DFT results

CsCu2I2Br in Cmcm by DFT-r2SCAN → net moment 0.00 μB/formula unit
CaLaMg$_{2}$Co in P4/mmm by DFT-r2SCAN → net magnetic moment 0.00 μB/formula unit
Co$_{3}$Pb$_{5}$Si in C2/m by DFT-r2SCAN → net moment 2.03 μB/formula unit
high quartz (silicon(IV) oxide) by DFT-r2SCAN → net magnetic moment 0.00 μB per formula unit
Ag3CdFe3F14 in R-3m by DFT-r2SCAN (remark: the magnetic order is undecided) → total spin moment 5.00 μB/formula unit
Pb$_{2}$CoZnO$_{2}$Se$_{2}$ in P3m1 by DFT-HSE06 (remark: not the ground state) → net moment 3.00 μB/formula unit
SrCr$_{10}$O$_{15}$ in Cmce by r²SCAN+U → magnetic moment 0.00 μB per formula unit
Sr4HfV3O12 in Pnnm by r²SCAN+U → M$_{tot}$ per f.u. 3.0 μB
dithallium oxide (Tl$_{2}$O) in P$\bar{3}$m1 by HSE06+D3 → magnetic moment 0.00 μB/formula unit
MoNi$_{2}$Pt$_{6}$ in C2/m by DFT-r2SCAN → M$_{tot}$ per f.u. 0.00 μB
MnFeNi$_{2}$ in Pmmm by revPBE → net moment 0.00 μB/formula unit
TmPt$_{2}$ in Fd$\bar{3}$m by optB88-vdW (remark: 4f moments left out) → M$_{tot}$ per f.u. 0.00 μB